| compound | space group | case | method | result |
|---|---|---|---|---|
| Rb2GeS3 | C2/m | - | r2SCAN+rVV10 | shortest Ge–S bond length 2.16 Å; shortest Rb–S bond length 3.24 Å |
| AuGd3O6 | P-1, No. 2 | 300 K | r²SCAN | a-axis phonon thermal conductivity κ_ph 6.6 W/(m K); lattice thermal conductivity along [010] 7.0 W/(m K); LTC along the c-axis 5.5 W/(m K) |